DFT results

MnScInSe3 in Cmcm, orthorhombic by r2SCAN+rVV10 -> unit-cell volume (Z = 4) 578.6 Å³
MgO2 in Pa-3 by HSE -> unit-cell volume 112.8 Å³, number of formula units Z 4
RhNiAs in F-43m, cubic by vdW-DF3-opt1 -> unit-cell volume (12 atoms) 173.9 Å³
Ga3AlSbAs3 in Pmm2 by GFN1-xTB (tight binding) -> unit-cell volume 196.1 Å³, number of formula units Z 1
ScNiF6 in R-3 by PET-OMat-S (machine-learned potential) -> unit-cell volume (hexagonal axes, 24 atoms) 331.2 Å³, volume per atom 13.80 Å³
HfO2 in P42/nmc by r2SCAN+rVV10 -> unit-cell volume 65.94 Å³, number of atoms in the cell 6
Ti3Ag in Pm-3n, cubic by EAM (force field) -> unit-cell volume 146.8 Å³, number of formula units Z 2
La7Ir3 in P63mc by GGA-PBE -> unit-cell volume 595.2 Å³, number of atoms in the cell 20
TaV2C3 in P4/nmm, tetragonal by GGA-PBEsol -> unit-cell volume (Z = 2) 115.3 Å³
SnTiS4 in P3m1, trigonal by LDA -> unit-cell volume 120.3 Å³, number of formula units Z 1, volume per atom 20.05 Å³
SbSe3 in P4/mmm, tetragonal by r²SCAN -> unit-cell volume 97.04 Å³, number of formula units Z 1
Sn7Ge4Si in P3m1 by r²SCAN -> unit-cell volume (Z = 1) 356.4 Å³
Ta2MoLi in Fm-3m, cubic by r²SCAN -> unit-cell volume (Z = 4) 259.8 Å³
Ag3NiIn2 in Pm by r²SCAN -> unit-cell volume (6 atoms) 104.9 Å³
La6CuAuAl6Si4 in P-62m, hexagonal by PET-MAD-S 1.6 (machine-learned potential) -> unit-cell volume 405.4 Å³, number of atoms in the cell 18, volume per atom 22.52 Å³
Ba3CaPd in Cm, monoclinic by r²SCAN -> unit-cell volume (Z = 4) 934.6 Å³
Zn2Cd4S5Se in P1, triclinic by HISS -> unit-cell volume (Z = 1) 283.1 Å³
Ti2Fe3Pt4 in C2/m by MACE-MPA-0 (machine-learned potential) -> unit-cell volume 260.7 Å³, number of formula units Z 2
Re2RuPtSi2 in Pmn21 by GGA-PBEsol -> unit-cell volume (Z = 2) 163.6 Å³
Ti2MoGeSi5 in Cm, monoclinic by GGA-PBEsol -> unit-cell volume 251.6 Å³, number of atoms in the cell 18
AgGaP2S6 in P2_1, monoclinic by r2SCAN+rVV10 -> unit-cell volume (Z = 2) 411.0 Å³
Sc3Hf2N4 in R-3m by r²SCAN -> unit-cell volume (hexagonal axes, Z = 3) 348.7 Å³, volume per atom 12.92 Å³
CuMgAlTe3 in P222_1, orthorhombic by r2SCAN+rVV10 -> unit-cell volume (Z = 8) 1392 Å³
layered LiCoO2 in R-3m by GGA-PBEsol -> unit-cell volume (hexagonal axes, Z = 3) 94.70 Å³
Co2Pd in I4/mmm, tetragonal by EAM (force field) -> unit-cell volume 75.35 Å³, number of atoms in the cell 6
LaNi2Mg in R-3m, rhombohedral by GGA-PBEsol -> unit-cell volume (hexagonal axes, Z = 3) 227.2 Å³
RhRu6 in C2/m, monoclinic by GGA-PBEsol -> unit-cell volume 187.5 Å³, number of atoms in the cell 14
PdPtGe2 in P4mm by GGA-PBEsol -> unit-cell volume (4 atoms) 62.11 Å³
ScMn2Fe4InSn5 in Amm2, orthorhombic by r²SCAN -> unit-cell volume 456.6 Å³, number of atoms in the cell 26
CaSO4 in Cmcm, orthorhombic by GGA-PBEsol -> unit-cell volume (Z = 4) 331.6 Å³
LaPd2B2C in I4/mmm, tetragonal by r²SCAN -> unit-cell volume 161.4 Å³, number of formula units Z 2
Ag2NiSn in P4/mmm, tetragonal by MACE-MPA-0 (machine-learned potential) -> unit-cell volume 68.92 Å³, number of formula units Z 1, volume per atom 17.23 Å³